K2NaAlP2 (No. 72) was studied in r2SCAN and r2SCAN+rVV10, where its high-frequency dielectric constant equals 5.20, its ionic contribution to the dielectric constant equals 4.44, its refractive index equals 2.28, its linear birefringence equals 0.245, its below-gap reflectance equals 0.152 and its electronic polarizability α_e equals 20.7 Å³ per formula unit.
LiVS2 (P63/mmc) was studied in PBEsol+U, on the structure from r2SCAN+rVV10, where its high-frequency dielectric constant equals 17.50.